Calculated properties

Li2MoNF5 in P-1; r2SCAN meta-GGA; volume of the conventional unit cell (Z = 2): 234.7 Å³
Ga2Ba2O5 in #12; r²SCAN+D3(BJ)-ATM; volume of the conventional unit cell (18 atoms): 267.9 Å³; volume per atom: 14.88 Å³
Zn2Pb3S3Se2 in R-3m; GGA-PBEsol; volume of the conventional unit cell (hexagonal axes): 673.0 Å³; number of atoms in the cell: 30; volume per atom: 22.43 Å³
CuAlSn2O6 in R3; rigid-ion Morse (force field); volume of the conventional unit cell (hexagonal axes): 310.6 Å³; number of atoms in the cell: 30